Computed values

* SrIn5 in F-43m, neutral native In interstitial, 24-atom cell, In-rich: PET-OMat-S (machine-learned potential) defect formation energy 0.17 eV
* Ti6Al2InN3 in C2/m: HSE06 density of states within about 0.4 eV of the Fermi energy 0.331 states/eV per atom, highest Gamma-point phonon wavenumber of the calculated cell 631.6 1/cm, Ti2InN–Ti2AlN mixing energy (R-3m endmembers as reference) 3.481 meV atom⁻¹
* MgSc2Ir, (110) film, about 9 Å thick (on the ordered crystal's own axes), with Ru for the outermost Ir: optB86b-vdW work function Φ 3.82 eV
* TiAuZn2 in F-43m: r2SCAN modulus of rigidity 25.5 GPa, Young's modulus E 72.0 GPa, Poisson's ratio ν 0.41, density 10.2 g/cm³, bulk modulus (K) 136 GPa, universal elastic anisotropy (A_U) 21
* Ga7AlAs8 in F-43m: r2SCAN energy above the convex hull 1 meV atom⁻¹, cohesion energy 3.38 eV/atom, density 5.08 g/cm³
* CaCdPH in P63mc: MS-B86bl heat of formation -0.56 eV/atom
* Nb2CS MAX phase in P63/mmc: r2SCAN maximum ρλ over the transport axes 27.8 ×10⁻¹⁶ Ω m²
* Sr2PdIrO6 in C2/m: r2SCAN shifted to the HSE06 gap n (λ = 589 nm, E at 9° to c) 2.90, index of refraction at 589 nm approximately perpendicular to the bc-plane 2.72, refractive index for 589 nm light polarised parallel to the b-axis 4.37
* CaMgCuGe2 in I-4m2: r2SCAN Ca 3d partial density of states at the Fermi level per eV per Ca atom 0.15, Cu 3d partial density of states at the Fermi level per eV per Cu atom 0.092, Ge 4s partial density of states at the Fermi level per eV per Ge atom 0.019, Ge 4p partial density of states at the Fermi level per eV per Ge atom 0.32
* Mg2Sc2Ag3Zn in P-4m2: rev-vdW-DF2 average volume per atom 18.5 A^3/atom
* YMoO3 in Pnma, (001) surface plane, 10.4 Å film: r2SCAN (remark: not the ground state) surface energy γ 1.57 J/m2
* BaAl4O7 in Pmn21, N-on-O substitution, site 4b at 0.22 0.86 0.33, in the growth that favours it most: r2SCAN with HSE06 band edges defect formation energy E^f for a mid-gap Fermi level 1.71 eV
* Cu2FeSnSe4 in I-42m, (101) surface, ending in Sn over Se, from the bulk band edges: r2SCAN E_vac − E_VBM 4.53 eV
* K2AgZnBr5 in Cmc21: r2SCAN+rVV10 principal EFG component V_zz at the Ag site 4.04 ×10²¹ V/m², asymmetry parameter of the electric field gradient at Ag 0.24, principal EFG component V_zz at the Zn site -1.55 ×10²¹ V/m², asymmetry parameter of the electric field gradient at Zn 0.29, magnitude of C_Q(Zn) 4.56 MHz, maximum zinc nuclear quadrupole resonance (NQR) frequency 1.35 MHz
* BeV2O6 in C2, neutral O vacancy (site 1 of 3), 36-atom cell: r2SCAN calculated ε(lowest unoccupied) − ε(highest occupied) 0.349 eV
* bixbyite In2O3 in Ia-3, C on O's site next to F on O's site: HSE06 (remark: the host may rearrange around C_O–F_O(+5); C_O–F_O(+5) may not be converged) metastable trap level E_t − E_v (5+/6+) 0.89 eV, metastable trap depth E_c − E_t (5+/6+) 1.71 eV, metastable trap level E_t − E_v (4+/5+) 2.12 eV, metastable trap depth E_c − E_t (4+/5+) 0.48 eV